DFT results

| crystal | space group | method | result |
|---|---|---|---|
| Ba3BiO6 | P2_1/c, monoclinic | DFT (r2SCAN) | D(E_F) 0.39 per eV per atom |
| β-Ge3N4 | P6_3/m, hexagonal | Boltzmann equation in the hybrid HSE06 | fractional contribution of the wave-like channel to κ_ph at T = 300 K (BTE, HSE06 force constants) 0.29 %; lattice thermal conductivity anisotropy ratio κ_max/κ_min at 300 K (BTE, HSE06) 2.61; smallest eigenvalue of κ_lat (HSE06, phonon BTE, T = 300 K) 43.00 W/(m·K); mean relative phonon linewidth at 300 K (BTE, HSE06) 0.21 %; κ_l,avg (HSE06, T = 300 K) 66.0 W/(m·K) |
| SrLa2O4 | Fd-3m, cubic | DFT (r2SCAN) | highest polar LO phonon frequency 502 1/cm |
| NiOTe | P4/nmm | DFT (r2SCAN) | d(log moment)/d(log volume) 0.33; bulk modulus 56.8 GPa |